{"compound": "Ni3Pd2In8", "space_group": "Cmmm", "method": "r²SCAN", "ε″ (interband, 3 eV)": 13, "ε″ (interband, 5 eV)": 6.1}
{"compound": "InN4Sc2Y", "space_group": "Cmmm, #65", "system": "Cd-on-In substitution, sublattice concentration 1/6", "method": "AM05", "net spin magnetic moment per cell [Bohr magnetons]": 0.927, "max. atomic spin moment ms [Bohr magnetons]": 0.093}
{"compound": "HfMoNiTi", "system": "thin film exposing the (110) face, slab thickness of about 9 Å", "method": "HSE06", "DOS within ~0.2 eV of EF [states/eV per atom]": 0.529}
{"compound": "La3ZnGaSe7", "space_group": "P63", "method": "r²SCAN+rVV10", "Ga–Se nearest-neighbor distance [Å]": 2.37, "Zn–Se nearest-neighbor distance [Å]": 2.37, "La–Se nearest-neighbor distance [Å]": 2.98}
{"compound": "C4H10CuN12", "space_group": "P21/c, #14", "method": "r²SCAN+rVV10", "Pugh ratio (K/G)": 2.16, "longitudinal sound velocity [km s⁻¹]": 4.46, "transverse speed of sound [km s⁻¹]": 2.39, "Debye-averaged speed of sound [km s⁻¹]": 2.66, "ΘD [K]": 389, "κ_min [W/m·K]": 1.2}
{"compound": "Bi2O6TlY", "space_group": "R3, #146", "method": "r²SCAN shifted to the HSE06 gap", "no(589 nm)": 2.42, "refractive index nc at 589 nm": 2.31}
{"compound": "Ag2BeGeS4", "space_group": "I-4, #82", "system": "+1.12% shear deformation between [110] and [001]", "method": "mBEEF", "strain energy per atom [meV per atom]": 0.193, "shearing stress (τ) [GPa]": 0.293}
{"compound": "CsCrCl3 (cesium chromium trichloride)", "space_group": "C2/c, #15", "method": "HSE06", "clamped-ion dielectric permittivity ε(∞)": 2.96, "RI": 1.72, "birefringence δ": 0.075, "reflectivity below the band gap": 0.070, "αe [Å³ per formula unit]": 12.9}
{"compound": "NiP2O6 (nickel metaphosphate)", "space_group": "C2/c, #15", "method": "r²SCAN+U", "mean Ni spin magnetic moment including the spin polarization it induces [Bohr magnetons]": 2}
{"compound": "Cl2SeSr2", "space_group": "R-3m, #166", "method": "r²SCAN+rVV10", "mean atomic volume [Å³/atom]": 30.9}
{"compound": "Al2BRu2Y", "space_group": "P4/mmm, #123", "method": "r²SCAN", "B 2p electron count per atom (filled states)": 2.3, "centre of gravity of the occupied B 2p states with respect to the Fermi energy [eV]": -3.89}
{"compound": "OSZr6", "space_group": "R-3, #148", "method": "r²SCAN", "CIELAB lightness L*": 78, "CIE 1976 a* coordinate": 1, "CIELAB b*": 0.00, "chroma C*": 1}
{"compound": "FLaO3Te", "space_group": "P-1, #2", "method": "r²SCAN", "mass density [g/cm³]": 4.728, "mean nearest-neighbor separation [Å]": 2.027, "unit-cell edge length a [Å]": 4.633, "b-axis length [Å]": 6.933, "c-axis length [Å]": 7.397, "average bond length from Te to its 3 closest atoms [Å]": 1.871}
{"compound": "YPdGe3", "space_group": "P2/m", "method": "r²SCAN", "plasma energy [eV]": 3.90, "Fermi-surface rms average of vF [×10⁵ m/s]": 6.60, "interconnect figure of merit ρλ [×10⁻¹⁶ Ω m²]": 23.0, "min. plasma freq. [eV]": 2.27, "ħω_p (max) [eV]": 4.71, "resistivity–mean free path product along the best axis [×10⁻¹⁶ Ω m²]": 16.5}
{"compound": "Pt7Sn", "space_group": "Fm-3m, #225", "method": "r²SCAN", "mean atomic volume [Å³/atom]": 15.8}
{"compound": "Pd21Ge8", "space_group": "I41/a", "method": "r²SCAN", "bulk modulus [GPa]": 169}
{"compound": "Au2Ba8In", "space_group": "C2/m, #12", "method": "r²SCAN", "total ms (with SOC) [μB per formula unit]": 0.21}
{"compound": "MoS4W", "space_group": "Amm2, #38", "system": "F-on-S substitution, 4d (0, 0.12, 0.33), growth limit minimizing the defect's ΔHf", "method": "r²SCAN+rVV10 with HSE06 band edges", "energy of formation for net charge +1 with the electron chemical potential at the VBM [eV]": 0.75, "energy of formation for net charge 0 with the electron chemical potential at the VBM [eV]": 1.49, "energy of formation for net charge -1 with the electron chemical potential at the VBM [eV]": 2.90, "energy of formation for net charge -2 with the electron chemical potential at the VBM [eV]": 4.71, "energy of formation for net charge -3 with the electron chemical potential at the VBM [eV]": 6.82}
{"compound": "Al3GaSb4", "space_group": "P-43m, #215", "method": "r²SCAN+rVV10", "E_hull [meV per atom]": 2, "E_coh [eV/atom]": 3.41, "mass density [g/cm³]": 4.56, "formation enthalpy with spin-orbit coupling [eV/atom]": -0.226}
{"compound": "Ca2PaRh2", "space_group": "C2/c, #15", "method": "r²SCAN", "ε″ (interband, 3 eV)": 14, "ε″ (interband, 5 eV)": 7.1}
{"compound": "R-3m AgScO2(0001) on C2/m BaBiO3(20-1)", "method": "r²SCAN+rVV10", "work of separation per unit area [J/m^2]": 1.83, "shortest interatomic distance across the interface [Å]": 2.04, "interface dipole potential step ΔV [eV]": -0.180}
{"compound": "Ca3MnN3(001) surface", "space_group": "Cmcm, #63", "system": "terminated by Ca3MnN3 over Ca3MnN3", "method": "r²SCAN", "Ca surface-atom displacement along the outward normal, referenced to the slab center [Å]": -0.01, "Mn surface-atom displacement along the outward normal, referenced to the slab center [Å]": -0.09, "N surface-atom displacement along the outward normal, referenced to the slab center [Å]": -0.07}
{"compound": "BiCaO3", "space_group": "R3, #146", "method": "r²SCAN", "Bi–O nearest-neighbor distance [Å]": 2.09, "Ca–O nearest-neighbor distance [Å]": 2.32}
{"compound": "Cu4Te4Ti", "space_group": "I-42m, #121", "system": "300 K", "method": "r²SCAN", "phonon frequency below which 50% of the heat is carried for a grain size of 100 nm [1/cm]": 41, "phonon frequency below which 90% of the heat is carried for a grain size of 100 nm [1/cm]": 75}